Computed values

Compound, Space group, Case, Functional, Remark, Surface energy γ [J/m2]
C15 HfMo2 (100) surface, -, -, r2SCAN meta-GGA, -, 2.94
Rh3Ni (100) surface, "I4/mmm, no. 139", 3.7 Å thick layer, HSE06 hybrid DFT, doubtful: it includes the strain energy of another functional's geometry, 2.08
perovskite ScVO3 (021) surface, -, -, r2SCAN meta-GGA, -, 1.62
Y3AuO (001) surface, "Pnma, no. 62", -, r2SCAN+rVV10, -, 1.50
LiZnP (lithium zinc phosphide), "F-43m, no. 216", (211) surface, r2SCAN meta-GGA, -, 0.89
BaCdSe2, Pnma, (001) surface, r2SCAN meta-GGA, -, 0.44
pyrite-type rhodium(IV) oxide (001) surface, -, 14.4 Å thick layer, r2SCAN meta-GGA, -, 1.88
Mg2HgZnS4, I-42m, (102) surface, r2SCAN meta-GGA, -, 0.53
CaHfIr (001) surface, "P4/nmm, no. 129", -, r2SCAN meta-GGA, -, 0.52
D8₈ Mn5Si3 (11-22) surface, -, -, r2SCAN meta-GGA, -, 1.74
SrGa2O4 (strontium gallate), "P2_1/c, no. 14", "(100) surface, top layer half a layer of O, then half a layer of Sr, half a layer of O and O", r2SCAN meta-GGA, -, 1.12
TiMoN2 (001) surface, "Pmmn, no. 59", -, r2SCAN meta-GGA, -, 2.20
C7H6AgF3N4O3S, P21, "(101) surface, ending in H over F (out of CNHF), CNH (out of CNHF) and 2 C", r2SCAN+rVV10, -, 0.30
Zn2PdO3, P42/mmc, (201) surface, r2SCAN meta-GGA, may be polar, 1.36
Ca13Pb2Ti15Tc2O48 (001) surface, "P1, no. 1", -, r2SCAN meta-GGA, may be polar, 1.05
tetragonal Fe2B, I4/mcm, (332) surface, r2SCAN meta-GGA, -, 2.83
Tl3ScSe3, P21/m, (20-1) surface, r2SCAN+rVV10, -, 0.29
Au2HgIn2Sn (01-15) surface, "R3m, no. 160", -, r2SCAN meta-GGA, -, 0.58
Heusler HfPd2Sn, Fm-3m, "(110) surface, 11.5 Å film", DFT-LDA, doubtful: it includes the strain energy of another functional's geometry, 1.59
MnGa14SiAs16 (110) surface, "Cm, no. 8", -, r2SCAN meta-GGA, -, 0.70
GaSn2Bi (112) surface, "I-42d, no. 122", -, r2SCAN+rVV10, -, 0.56
LuMn6Ge6 (20-21) surface, "P6/mmm, no. 191", -, r2SCAN meta-GGA, -, 1.48
Ni3PtSi4, P21/m, "(210) surface, no spin", r2SCAN meta-GGA, -, 1.74
Hf3CN (111) surface, "Fddd, no. 70", -, r2SCAN meta-GGA, -, 2.57
Bi4MnFe3O12 (102) surface, "P1, no. 1", -, r2SCAN meta-GGA, -, 0.76
Ta2MnFe3 (10-12) surface, "P6_3/mmc, no. 194", -, r2SCAN meta-GGA, -, 2.85
La3Cu, Pnma, "(100) surface, 10.5 Å film", BEEF-vdW, doubtful: it includes the strain energy of another functional's geometry, 0.85
ZrVGe (001) surface, "I4/mmm, no. 139", 14.4 Å thick layer, DFT-LDA, doubtful: it includes the strain energy of another functional's geometry, 1.86
Mg4ZnGa (110) surface, "P4/mmm, no. 123", 6.9 Å thick layer, r2SCAN meta-GGA, -, 0.75
RuPdP (110) surface, "F-43m, no. 216", 5.9 Å thick layer, MACE-MPA-0 (machine-learned potential), -, 1.38
AgAu2 (0001) surface, "P-3m1, no. 164", -, r2SCAN meta-GGA, -, 0.78
Ti6C2O (001) surface, "P4_2/mnm, no. 136", 18.3 Å thick layer, DFT (PBEsol), -, 3.36